Within DFT (r2SCAN), B1 NpTe is found to have a unit-cell volume of 249.5 Å³ and a number of formula units Z of 4. Au2SnTe3 in Cmc21 was studied in DFT (r2SCAN), where its unit-cell volume (24 atoms) equals 781.2 Å³. gallium aluminum nitride (Ga2AlN3) in #119 was studied in DFT (PBE), where its unit-cell volume equals 140.0 Å³ and its number of formula units Z equals 2. Within DFT (PBEsol), strontium gallium telluride (SrGa2Te4) in #97 is found to have a unit-cell volume of 441.8 Å³ and a number of atoms in the cell of 14. Within DFT (PBE), body-centered cubic Mo is found to have a unit-cell volume (2 atoms) of 31.65 Å³ and a volume per atom of 15.83 Å³. Within SevenNet-l3i5+D3(BJ) (machine-learned potential), gallium sulfide (GaS) in #42 is found to have a unit-cell volume of 343.0 Å³ and a number of atoms in the cell of 16. ordered Cd0.8Zn0.2O in #160 was studied in hybrid DFT (HSE06), where its unit-cell volume (hexagonal axes, 30 atoms) equals 462.3 Å³. NaFe5O8 in R3m was studied in r2SCAN+U, where its unit-cell volume (hexagonal axes) equals 922.3 Å³, its number of formula units Z equals 6 and its volume per atom equals 10.98 Å³. Within HSEsol, Ni8OSe15 in P1 is found to have a unit-cell volume (24 atoms) of 428.9 Å³ and a volume per atom of 17.87 Å³. Rb4ZnSbCl3 in #194 was studied in hybrid DFT (HSE06), where its unit-cell volume (Z = 2) equals 642.2 Å³ and its volume per atom equals 35.68 Å³. Within DFT (PBEsol), lithium silver iron telluride (LiAgFeTe2) in #12 (remark: not the ground state) is found to have a unit-cell volume of 251.2 Å³ and a number of atoms in the cell of 10. Within DFT (r2SCAN), rubidium potassium lithium phosphide (Rb3K2LiP2) in #166 is found to have a unit-cell volume (hexagonal axes) of 771.0 Å³ and a number of formula units Z of 3.